DFT results

According to r²SCAN+rVV10, Fm-3m Pb(100) on P42/mnm ZnF2(100) has a shortest film–substrate distance of 2.79 Å and an interface dipole (ID) of -0.909 eV. As measured, unstrained Rh1 Sn2 (C16, I4/mcm) has a band gap of 0 eV (a metal, no gap). According to r2SCAN, Rh1 Sn2 (No. 64) (biaxial ε∥ = +2%, (010) plane) has a calculated band-gap energy of 0.0 eV. According to rVV10, carbon diselenide (CSe₂) (No. 136) (optimized under 0.5 GPa with P41212 as input) has an atomic volume of 28 Å3/atom. At the r²SCAN+rVV10 level, Cu2 Hg1 Se4 Sn1 (No. 31) (at a temperature of 300 K) shows a median mean free path of heat-carrying phonons of 85 nm, a median group speed of heat-conducting phonon modes of 1.6 km s⁻¹ and a median heat-carrier lifetime of 42 ps.